Computed values

When ErPt5Ga2 (I4/mmm) is calculated with r²SCAN, the density is 16.88 g/cm³, the energy above competing phases is 14 meV/atom and the states at Fermi level is 0.19 per eV per atom.

We ran r2SCAN+rVV10 on CuZn2InSe4 (I-4) and found that its density is 5.57 g/cm³, its energy above competing phases is 5 meV/atom and its cohesive energy is 3.30 eV/atom.

We ran r²SCAN on NaTl-type LiZn (Fd-3m) and found that its density is 4.24 g/cm³, its energy above competing phases is -21 meV/atom, its cohesive energy is 1.73 eV/atom and its states at Fermi level is 0.29 per eV per atom.

We ran r²SCAN on BaSrTa2N2S4 (I4mm) and found that its density is 6.071 g/cm³, its mean distance to the nearest neighbour is 2.345 Å, its lattice constant a is 6.940 Å, its lattice constant c is 8.440 Å and its mean distance from the S site to its 2 nearest neighbours is 2.491 Å.

When Hf2Re3Mn (P63/mmc) is calculated with r²SCAN, the density is 16.06 g/cm³, the energy above competing phases is -44 meV/atom, the cohesive energy is 6.87 eV/atom and the states at Fermi level is 0.61 per eV per atom.

We ran r²SCAN on foordite (tin niobate) and found that its density is 5.67 g/cm³, its energy above competing phases is -29 meV/atom and its cohesive energy is 6.27 eV/atom.

When Cu4AgSn (F-43m) is calculated with r²SCAN, the density is 9.38 g/cm³, the energy above competing phases is 51 meV/atom, the cohesive energy is 3.57 eV/atom and the states at Fermi level is 0.39 per eV per atom.

We ran r2SCAN+rVV10 on GaSnTaO6 (P-1) and found that its density is 7.84 g/cm³, its energy above competing phases is 23 meV/atom and its cohesive energy is 6.01 eV/atom.

We ran r2SCAN+D4 on Sc4Se3SCl4 (Pm) and found that its density is 3.27 g/cm³ and its energy above competing phases is 56 meV/atom.

We ran r2SCAN+rVV10 on Al0.54Y0.24Si0.22O1.61 glass (remark: a learned potential made the glass) and found that its density is 3.464 g/cm³, its Young's modulus is 114.456 GPa, its mean coordination of the cations is 4.900, its mean bond length is 1.935 Å and its formation energy is -3.314 eV/atom.

When lithium tetrahydrogallate (Pnma) is calculated with r²SCAN, the density is 1.61 g/cm³ and the cohesive energy is 2.43 eV/atom.

We ran r2SCAN+rVV10 on Ge8In5Se87 glass (remark: a learned potential made the glass) and found that its density is 4.35 g/cm³.

When Zr0.72Lu0.15Si0.13O1.925 glass is calculated with r2SCAN+rVV10 (remark: a learned potential made the glass), the density is 5.651 g/cm³, the Young's modulus is 122.730 GPa, the mean coordination of the cations is 6.156, the mean bond length is 2.107 Å and the formation energy is -3.581 eV/atom.

When KInB2N2 (P-3m1) is calculated with r²SCAN, the density is 2.59 g/cm³, the energy above competing phases is 15 meV/atom, the cohesive energy is 5.19 eV/atom and the states at Fermi level is 0.13 per eV per atom.

When RbSbS3 (P21) is calculated with r2SCAN+rVV10, the density is 3.44 g/cm³, the energy above competing phases is 40 meV/atom and the cohesive energy is 3.23 eV/atom.

When CoPdNi6Ge4 (P4mm) (superlattice with a 2 + 2 repeat) is calculated with r²SCAN, the density is 9.017 g/cm³, the mean distance to the nearest neighbour is 2.334 Å, the lattice constant a is 3.500 Å, the lattice constant c is 24.30 Å, the mean distance from Co to its 9 nearest neighbours is 2.576 Å and the mean distance from Pd to its 9 nearest neighbours is 2.687 Å.

We ran r²SCAN on YGaO2 (R-3m) and found that its density is 5.08 g/cm³, its energy above competing phases is 496 meV/atom and its cohesive energy is 5.54 eV/atom.

When AlMoO3 (P63/mmc) is calculated with r2SCAN+U, the density is 5.37 g/cm³ and the energy above competing phases is 15 meV/atom.

We ran HSE06 on Na2Se5 (C2/m) and found that its density is 4.126 g/cm³, its mean distance to the nearest neighbour is 2.593 Å, its lattice constant a is 9.420 Å, its lattice constant b is 7.961 Å, its lattice constant c is 5.122 Å and its β of the conventional cell is 112.5 °.

We ran r2SCAN+rVV10 on Al0.93Hf0.07O1.535 glass (remark: a learned potential made the glass) and found that its density is 3.78 g/cm³.

When TiWN3 (Cm) is calculated with r²SCAN, the density is 9.14 g/cm³, the cohesive energy is 6.43 eV/atom and the states at Fermi level is 0.12 per eV per atom.

When Ti4CN2 (Cmcm) is calculated with r²SCAN, the density is 5.19 g/cm³, the energy above competing phases is 94 meV/atom, the cohesive energy is 6.56 eV/atom and the states at Fermi level is 0.27 per eV per atom.

When AgGaP2S6 (P-31c) is calculated with r2SCAN+rVV10, the density is 3.50 g/cm³, the energy above competing phases is 19 meV/atom and the cohesive energy is 3.57 eV/atom.

We ran r2SCAN+rVV10 on Ga20Ge16S50Se14 glass (remark: a learned potential made the glass) and found that its density is 3.40 g/cm³.